First-principles data

[HSE06] TaRh2 in Cmmm, no. 65 (remark: without LO-TO splitting): top zone-centre optical mode = 246 cm-1